DFT results

Compound & Space group & Case & Method & Remark & Result \\
\hline
antifluorite Be₂C (331) surface & - & terminated by Be over C, from the bulk band edges & HSE & - & surface electron affinity (EA) 2.69 eV \\
tetragonal Ag₂ScSb & P4/mmm, tetragonal & - & r2SCAN+SOC & - & D(E) averaged from about 0.4 eV below to about 0.4 eV above EF 0.281 states/eV per atom \\
HgBeS2 & R3m & - & r²SCAN & - & mh* (harmonic average over directions) 0.408 mₑ \\
glassy SiO₂–Al₂O₃–SrO (78.9 mol% SiO₂, 8.1 mol% Al₂O₃, 13 mol% SrO) & - & - & r2SCAN+rVV10 & a learned potential made the glass & mass density 2.707 g/cm^3; Young's modulus E 73.9 GPa; average cation coordination number 4.36; average bond length d_avg 1.840 angstrom; formation energy E_f -3.07 eV per atom \\
hexagonal Al₂Rh₃La & P6/mmm, hexagonal & fixed LaAg₃Al₂ cell & GGA-PBEsol & doubtful & D(E) averaged from about 0.2 eV below to about 0.2 eV above EF 0.791 states/eV per atom \\
rhombohedral PdSiF₆ & R3̄, rhombohedral & calculated at 300 K & r²SCAN & - & force from third-order IFCs as % of that from second-order IFCs at classical thermal displacements 15; percentage contribution of four-phonon processes to the scattering of heat-carrying phonons 15; wave-like tunneling share of κL in percent 3 \\
rhombohedral ZrCl & R3̄m, rhombohedral & - & r2SCAN+rVV10 & - & imaginary part of the dielectric constant due to interband transitions at 0.5 eV 9.4; imaginary part of the dielectric constant due to interband transitions at 0.75 eV 6.8; imaginary part of the dielectric constant due to interband transitions at 1 eV 5.8; imaginary part of the dielectric constant due to interband transitions at 1.25 eV 5.3; imaginary part of the dielectric constant due to interband transitions at 1.5 eV 6.4; imaginary part of the dielectric constant due to interband transitions at 2 eV 6.7 \\
hexagonal Cu₄Ni₂Zr₃ & P6̄2m, hexagonal & - & r²SCAN & - & Zr 4d projected DOS at the Fermi level (states/eV per Zr atom) 0.92; Ni 3d projected DOS at the Fermi level (states/eV per Ni atom) 0.27; Cu 3d projected DOS at the Fermi level (states/eV per Cu atom) 0.087 \\
tetragonal AlSr₂O₃Cl & P4/nmm, tetragonal & - & r2SCAN shifted to the HSE06 gap & - & index of refraction at 589 nm for light polarized perpendicular to the c-axis 1.81; nc(589 nm) 1.82 \\
orthorhombic Sn₂CoF₁₁ & Ibam, orthorhombic & 119Sn Mössbauer effect & r²SCAN & - & Sn Mössbauer isomer shift with respect to CaSnO₃ or SnO₂ -0.36 mm/s; QS(Sn) 0.81 mm/s; zz component of the Sn electric-field-gradient tensor in its principal axis system -8.75 ×10²¹ V/m²; ηQ(Sn) 0.86 \\
tetragonal Al₄Co₅Si & P4/mmm, tetragonal & - & r²SCAN & - & Co 3d projected DOS at the Fermi level (states/eV per Co atom) 0.43; Al 3p projected DOS at the Fermi level (states/eV per Al atom) 0.13; Si 3p projected DOS at the Fermi level (states/eV per Si atom) 0.13 \\
cubic BN & F4̄3m, cubic & complex formed by substitutional C on the N site and a missing B atom & PBE0 & C_N–v_B(-3) may not be converged; C_N–v_B can rearrange into a lower defect & triple acceptor level (-2/-3) above Ev 4.69 eV \\
La4O4SeS2 & Amm2 & - & HSE & - & computed Eg^dir 3.17 eV; computed band gap with SOC 3.14 eV \\
hexagonal GaNiPtSc & P6₃mc, hexagonal & - & PET-OMat-S (machine-learned potential) & - & lowest q = 0 optical phonon frequency ν_opt (minus sign if imaginary) 65.01 1/cm \\
trigonal Pb₃Sn₃Si₂ & P3m1, trigonal & (0001)-plane biaxial strain: +1%, cell clamped out of plane & r²SCAN & - & lowest q = 0 optical phonon frequency ν_opt (minus sign if imaginary) 20.67 1/cm \\
monoclinic C₃H₂AgN₃O₂ & P2₁/c, monoclinic & - & r2SCAN+rVV10 & - & Pugh's ductility index (B/G) 3.13; longitudinal sound velocity 3.93 km/s; transverse elastic wave velocity vt 1.86 km/s; vm 2.09 km/s; θD 280 K; minimum phonon thermal conductivity 0.86 W/(m K) \\
orthorhombic Ta₂Fe₃S₈ & Pbam, orthorhombic & - & r²SCAN & - & average volume of iron atoms by Bader partitioning 11.1 Å3; average volume of tantalum atoms by Bader partitioning 12.0 Å3; average volume of sulfur atoms by Bader partitioning 24.1 Å3 \\
cubic ZnCoSc₄ & F4̄3m, cubic & - & r²SCAN & - & d(log moment)/d(log volume) 10.5; bulk modulus 75.6 GPa \\
tetragonal SnPd₂BaSe₄ & I4̄2m, tetragonal & - & r2SCAN+rVV10 & - & plasma frequency 1.79 eV; root-mean-square Fermi velocity 4.11 ×10⁵ m/s; resistivity–mean free path product (ρλ) 66.2 ×10⁻¹⁶ Ω m²; plasma frequency along the direction where it is lowest 1.18 eV; maximum plasma frequency 2.03 eV; figure of merit ρλ along the optimal transport axis 54.1 ×10⁻¹⁶ Ω m² \\
trigonal K₂GeF₆ & P3̄m1, trigonal & substitutional O on the F site & r2SCAN with HSE06 band edges & - & ZPL energy for hole capture by the -1 charge state 4.81 eV; E_rel (h⁺ capture at q = -1) 1.85 eV; average vibrational quantum for hole capture by a center of charge -1 55 meV; Huang–Rhys factor (lower bound) for hole capture in the -1 charge state 33.9; PL band maximum ħω_max for radiative capture of a VBM hole in charge state -1 2.95 eV \\
monoclinic Sc₂RbBr₆ & C2/m, monoclinic & - & r2SCAN+rVV10 shifted to the HSE06 gap & - & refractive index extrapolated to infinite wavelength 1.95; ion-clamped dielectric constant 3.82; Δn(λ → ∞) 0.405; double refraction for 589 nm light 0.896; energy at which direct absorption first reaches 1 per micrometre 1.62 eV; computed energy difference ΔE (absorption onset minus band gap) 0.09 eV \\
monoclinic ZrNaCs₂I₆ & C2/m, monoclinic & - & r2SCAN+rVV10 & - & me* (DOS) 3.7 mₑ; conduction band effective density of states Nc at room temperature 1.8e+20 per cm³; CB1–CB2 separation within the CBM spin channel 0.02 eV; valence-band hole effective mass 2.9 mₑ; valence-band density-of-states effective mass 2.7 mₑ; effective density of states at the valence band edge at room temperature 1.1e+20 per cm³ \\
orthorhombic NiCoGe₄ & Fmmm, orthorhombic & neutral interstitial Ge, calculated in a cell of 24 atoms & GGA-PBEsol & - & D(E) averaged from about 0.4 eV below to about 0.4 eV above EF 0.435 states/eV per atom \\
trigonal PdAg₂Rb₃Br₉ & P3̄m1, trigonal & - & r2SCAN+rVV10 & - & reflectance at a wavelength of 450 nm 9 %; reflectance at a wavelength of 550 nm 26 %; reflectance at a wavelength of 633 nm 37 %; reflectance at a wavelength of 650 nm 37 % \\